DFT results

Q: What does r2SCAN give for ScCrS3 (R-3) (at 600 K)?
A: The lattice thermal conductivity (k$_{L}$) is 4.6 W/mK, the isotopically pure lattice thermal conductivity is 4.6 W/mK, the polycrystalline lattice thermal conductivity (100 nm grain size) is 3.4 W/mK, the thermal diffusivity α (lattice only) is 2.2 mm²/s, the constant-volume heat capacity is 2.11 MJ/(m³ K) and the heat-capacity-weighted phonon–phonon linewidth in per cent of frequency is 2.0.

Task: estimate the r2SCAN result for IrSiTe (P2$_{1}$/c, monoclinic) (calculated at 300 K).
Answer: κ$_{lat}$ (a axis) 24 W/mK, lattice thermal conductivity along [010] 30 W/mK and c-axis lattice thermal conductivity 29 W/mK

Task: estimate the r2SCAN result for η-Ni$_{3}$Ti (P6$_{3}$/mmc, hexagonal) (calculated at 600 K) (remark: metallic, and in good metals electrons carry most of the heat; by r2SCAN, their part is 31 W/(m K) at 300 K; the lattice part leaves out scattering by electrons, so may be too high).
Answer: κ$_{lat}$ (a axis) 8.3 W/mK, lattice thermal conductivity along [010] 8.3 W/mK and c-axis lattice thermal conductivity 8.1 W/mK

Q: What does r2SCAN+rVV10 give for Pd$_{2}$SnO$_{6}$ (palladium tin oxide) (C2/m, monoclinic) (calculated at 300 K)?
A: The κ$_{lat}$ (a axis) is 32 W/mK, the lattice thermal conductivity along [010] is 85 W/mK and the c-axis lattice thermal conductivity is 28 W/mK.

Q: What does r2SCAN give for BaGa4O7 (Pmn21) (at 600 K)?
A: The κ$_{lat}$ (a axis) is 0.95 W/mK, the lattice thermal conductivity along [010] is 0.94 W/mK and the c-axis lattice thermal conductivity is 1.0 W/mK.

Q: What does r2SCAN+rVV10 give for SiAsS (P-1) (at 600 K)?
A: The lattice thermal conductivity (k$_{L}$) is 4.3 W/mK, the isotopically pure lattice thermal conductivity is 4.3 W/mK, the polycrystalline lattice thermal conductivity (100 nm grain size) is 3.0 W/mK, the thermal diffusivity α (lattice only) is 2.5 mm²/s, the constant-volume heat capacity is 1.71 MJ/(m³ K) and the heat-capacity-weighted phonon–phonon linewidth in per cent of frequency is 2.3.

Task: estimate the r2SCAN result for Al$_{5}$P$_{3}$Se$_{3}$ (Pmm2, orthorhombic) (calculated at 300 K).
Answer: lattice thermal conductivity (k$_{L}$) 16 W/mK, isotopically pure lattice thermal conductivity 17 W/mK, polycrystalline lattice thermal conductivity (100 nm grain size) 8.3 W/mK, thermal diffusivity α (lattice only) 10 mm²/s, constant-volume heat capacity 1.57 MJ/(m³ K) and heat-capacity-weighted phonon–phonon linewidth in per cent of frequency 0.49

Task: estimate the r2SCAN+rVV10 result for Sc$_{2}$TeS$_{2}$ (Immm, orthorhombic) (calculated at 600 K).
Answer: κ$_{lat}$ (a axis) 3.1 W/mK, lattice thermal conductivity along [010] 3.6 W/mK and c-axis lattice thermal conductivity 2.0 W/mK

Q: What does r2SCAN give for OsGa$_{3}$ intermetallic (P4$_{2}$/mnm, tetragonal) (calculated at 600 K)?
A: The κ$_{lat}$ (a axis) is 3.4 W/mK, the lattice thermal conductivity along [010] is 3.4 W/mK and the c-axis lattice thermal conductivity is 2.8 W/mK.

Q: What does r2SCAN give for Bi$_{2}$TbO$_{4}$I (P4/mmm, tetragonal) (calculated at 600 K)?
A: The κ$_{lat}$ (a axis) is 3.7 W/mK, the lattice thermal conductivity along [010] is 3.7 W/mK and the c-axis lattice thermal conductivity is 0.73 W/mK.

Task: estimate the r2SCAN result for BeGaAlSe$_{4}$ (beryllium gallium aluminum selenide) (I$\bar{4}$, tetragonal) (calculated at 600 K).
Answer: κ$_{lat}$ (a axis) 6.0 W/mK, lattice thermal conductivity along [010] 6.0 W/mK and c-axis lattice thermal conductivity 6.3 W/mK

Task: estimate the r2SCAN result for NaCa$_{3}$RuO$_{6}$ (sodium calcium ruthenium oxide) (R$\bar{3}$c, rhombohedral) (calculated at 300 K).
Answer: lattice thermal conductivity (k$_{L}$) 4.7 W/mK, isotopically pure lattice thermal conductivity 4.7 W/mK, polycrystalline lattice thermal conductivity (100 nm grain size) 3.7 W/mK, thermal diffusivity α (lattice only) 1.7 mm²/s, constant-volume heat capacity 2.70 MJ/(m³ K) and heat-capacity-weighted phonon–phonon linewidth in per cent of frequency 2.0

Q: What does r2SCAN give for YAuO$_{3}$ (yttrium gold oxide) (P2$_{1}$/m, monoclinic) (calculated at 600 K)?
A: The lattice thermal conductivity (k$_{L}$) is 7.0 W/mK, the isotopically pure lattice thermal conductivity is 7.0 W/mK, the polycrystalline lattice thermal conductivity (100 nm grain size) is 5.2 W/mK, the thermal diffusivity α (lattice only) is 2.3 mm²/s, the constant-volume heat capacity is 3.02 MJ/(m³ K) and the heat-capacity-weighted phonon–phonon linewidth in per cent of frequency is 2.6.

Q: What does r2SCAN give for RbLaMo$_{2}$O$_{8}$ (rubidium lanthanum molybdenum oxide) (P4/nnc, tetragonal) (calculated at 600 K)?
A: The κ$_{lat}$ (a axis) is 1.1 W/mK, the lattice thermal conductivity along [010] is 1.1 W/mK and the c-axis lattice thermal conductivity is 1.3 W/mK.

Q: What does r2SCAN give for ZnGaAlSe$_{4}$ (zinc gallium aluminum selenide) (I$\bar{4}$, tetragonal) (calculated at 300 K)?
A: The lattice thermal conductivity (k$_{L}$) is 8.6 W/mK, the isotopically pure lattice thermal conductivity is 8.9 W/mK, the polycrystalline lattice thermal conductivity (100 nm grain size) is 4.1 W/mK, the thermal diffusivity α (lattice only) is 5.4 mm²/s, the constant-volume heat capacity is 1.59 MJ/(m³ K) and the heat-capacity-weighted phonon–phonon linewidth in per cent of frequency is 0.71.

Q: What does r2SCAN give for Tl2Ni3Se4 (Fmmm) (at 300 K)?
A: The lattice thermal conductivity (k$_{L}$) is 0.63 W/mK, the isotopically pure lattice thermal conductivity is 0.64 W/mK, the polycrystalline lattice thermal conductivity (100 nm grain size) is 0.60 W/mK, the thermal diffusivity α (lattice only) is 0.36 mm²/s, the constant-volume heat capacity is 1.74 MJ/(m³ K) and the heat-capacity-weighted phonon–phonon linewidth in per cent of frequency is 6.1.

Task: estimate the r2SCAN+U result for CaBi2MnO6 (R3) (at 300 K).
Answer: lattice thermal conductivity (k$_{L}$) 1.8 W/mK, isotopically pure lattice thermal conductivity 1.8 W/mK, polycrystalline lattice thermal conductivity (100 nm grain size) 1.5 W/mK, thermal diffusivity α (lattice only) 0.70 mm²/s, constant-volume heat capacity 2.51 MJ/(m³ K) and heat-capacity-weighted phonon–phonon linewidth in per cent of frequency 6.1

Q: What does r2SCAN give for HfZrO4 (P-4m2) (at 300 K)?
A: The κ$_{lat}$ (a axis) is 3.8 W/mK, the lattice thermal conductivity along [010] is 3.8 W/mK and the c-axis lattice thermal conductivity is 3.0 W/mK.

Task: estimate the r2SCAN+rVV10 result for MgCdTe2 (Amm2) (at 300 K).
Answer: lattice thermal conductivity (k$_{L}$) 2.3 W/mK, isotopically pure lattice thermal conductivity 2.4 W/mK, polycrystalline lattice thermal conductivity (100 nm grain size) 1.4 W/mK, thermal diffusivity α (lattice only) 2.0 mm²/s, constant-volume heat capacity 1.17 MJ/(m³ K) and heat-capacity-weighted phonon–phonon linewidth in per cent of frequency 2.0

Task: estimate the r2SCAN result for CuInAl$_{4}$Se$_{8}$ (copper indium aluminum selenide) (C2, monoclinic) (calculated at 600 K).
Answer: κ$_{lat}$ (a axis) 2.3 W/mK, lattice thermal conductivity along [010] 2.6 W/mK and c-axis lattice thermal conductivity 2.4 W/mK

Q: What does r2SCAN+rVV10 give for 3R-MoSeS (calculated at 600 K)?
A: The κ$_{lat}$ (a axis) is 33 W/mK, the lattice thermal conductivity along [010] is 33 W/mK and the c-axis lattice thermal conductivity is 1.5 W/mK.

Task: estimate the r2SCAN result for Cs$_{2}$NaVO$_{4}$ (cesium sodium vanadium oxide) (P2$_{1}$/m, monoclinic) (calculated at 300 K).
Answer: κ$_{lat}$ (a axis) 0.89 W/mK, lattice thermal conductivity along [010] 1.0 W/mK and c-axis lattice thermal conductivity 0.80 W/mK

Task: estimate the r2SCAN+rVV10 result for Ba$_{6}$Te$_{3}$SeS$_{2}$ (C2/m, monoclinic) (calculated at 600 K).
Answer: lattice thermal conductivity (k$_{L}$) 1.7 W/mK, isotopically pure lattice thermal conductivity 1.7 W/mK, polycrystalline lattice thermal conductivity (100 nm grain size) 1.3 W/mK, thermal diffusivity α (lattice only) 1.6 mm²/s, constant-volume heat capacity 1.08 MJ/(m³ K) and heat-capacity-weighted phonon–phonon linewidth in per cent of frequency 4.2